Calculated properties

r2SCAN+U gives ZnUF6 (space group C2/m, #12) a net magnetic moment μ of 0.25 μB per atom.

r2SCAN meta-GGA predicts that BaAuGa2 (space group Cmcm, #63) has a spectral position of the reflectivity minimum of 420 nm and a dip reflectivity R_dip of 45 %.

vdW-DF-cx gives the (10-10) surface of Hf2RuAl3 (space group P63/mmc) (4.5 Å film) (remark: doubtful: it includes the strain energy of another functional's geometry) a surface energy of 2.11 J m⁻².

DFT (PBEsol) predicts that In2PtAg (space group P4/mmm, #123) has a compression modulus of 112 GPa.